Computed values

r²SCAN gives NbSnSb (space group Fddd) a mean Nb Bader volume of 16.3 Å³, a mean Sn Bader volume of 24.3 Å³ and a mean Sb Bader volume of 26.0 Å³.
r²SCAN predicts that NaErO2 (space group R-3m) has a mean Na Bader volume of 8.4 Å³, a mean Er Bader volume of 12.7 Å³ and a mean O Bader volume of 16.2 Å³.